First-principles data

compound, symmetry, functional, incompressibility [GPa]
YMgPd2As2, P6_3/mmc, DFT (r2SCAN), 103
HfRu3Al2, P4/mmm, DFT (r2SCAN), 213
Sc2Ni3, Cmce, DFT (r2SCAN), 130
SrZnOSe, Cmc2_1, DFT (r2SCAN), 62